| Formula | Space group | System | Theory | Remark | Result |
|---|---|---|---|---|---|
| TiPd4Cu5 | P-1 | - | r²SCAN | - | states at the Fermi level per eV per atom of its element (Ti 3d) 1.22; states at the Fermi level per eV per atom of its element (Pd 4d) 0.19; states at the Fermi level per eV per atom of its element (Cu 3d) 0.13 |
| GaSb | - | P migration by the interstitial mechanism, zinc-blende, charge +1 | CCSD(T) embedded in RPA+ | The region's orbitals weren't clearly set apart from the rest in both structures, so the two regions may not be alike; The program warned of embedding_orbital_count_uncertain | migration barrier (in all three dimensions) 0.58 eV |
| nickel hexathiohypodiphosphate | C2/m | ε_[100] = +1%, uniaxial | LDA | doubtful: the gap is so narrow that the bands may be inverted | hole mass (harmonic mean over directions) 0.688 m_e |
| Y₈Si₅C | I4̄ | (001) biaxial strain, ε = +2.4% | WC | - | density of states within about 0.4 eV of the Fermi level 0.428 states/eV per atom |
| CrCaBa₂N₄ | Pmmn | - | r²SCAN | - | field gradient Vzz (Ba) 14.8 ×10²¹ V/m²; field gradient's asymmetry (Ba) 0.32; quadrupole coupling size (Ba) 84.2 MHz; highest NQR line (Ba) 42.8 MHz; field gradient Vzz (Ca) -4.09 ×10²¹ V/m²; field gradient's asymmetry (Ca) 0.05 |
| Fm3̄m ZrN (100) covered by Fm3̄m Cu (100) | - | - | r2SCAN+rVV10 | - | work of separation 2.18 J/m²; shortest distance across 2.14 Å; contact potential 2.51 eV |
| GaAuSiO₅ | Pnnm | - | r²SCAN | - | formation energy -1.7 eV/atom |
| pyrochlore gadolinium stannate | - | - | r²SCAN | - | mean on site force constant (Gd) 184 N/m; mean on site force constant (Sn) 441 N/m; mean on site force constant (O) 202 N/m |
| cesium tetrabromothallate | P2₁2₁2₁ | - | r2SCAN+rVV10 | - | electrons per atom (filled shells, Cs 5p) 6.0; band centre from the valence band top (filled shells, Cs 5p) -6.55 eV; electrons per atom (filled shells, Tl 6s) 1.1; band centre from the valence band top (filled shells, Tl 6s) -5.79 eV; electrons per atom (filled shells, Tl 6p) 1.4; electrons per atom (filled shells, Br 4p) 5.4 |
| AgC₃O₄N | Pbca | - | r²SCAN | - | field gradient Vzz (Ag) -6.61 ×10²¹ V/m²; field gradient's asymmetry (Ag) 0.58; field gradient Vzz (N) 2.36 ×10²¹ V/m²; field gradient's asymmetry (N) 0.41; quadrupole coupling size (N) 1.16 MHz; highest NQR line (N) 0.993 MHz |
| thallium bismuth disulfide | R3̄m | - | PBE0 | - | formation energy -0.4 eV/atom |
| Zr₂N | P3̄m1 | - | r²SCAN | doubtful: two programs disagree under PBEsol | lattice constant c 5.256 Å |
| MgGa2S4 | C2/c | (010) surface, ending in MgGa2S4 over 2 S | r²SCAN | - | tensile surface stress averaged over directions 0.3 N/m |
| V₂CGe | R3̄m | - | SevenNet-0 (machine-learned potential) | doubtful: the cell is unstable against strain in DFT | elastic constant C44 47.44 GPa; Poisson's ratio (Hill average) 0.392; longitudinal speed of sound in a polycrystal 5.975 km/s; transverse speed of sound in a polycrystal 2.519 km/s; elastic Debye temperature 370.3 K |
| MnCdCsCl₅ | C2/c | - | HSE | - | computed least direct gap 4.45 eV |
| ordered MgSn₀.₅Si₀.₅As₂ | I4̄ | carbon on the arsenic site (C_As), Δμ at the growth limit of lowest defect ΔHf | r2SCAN+rVV10 with HSE06 band edges | further charges may be stable | formation energy with Fermi level at valence band top (charge 0) 3.42 eV; formation energy with Fermi level at valence band top (charge -1) 3.60 eV |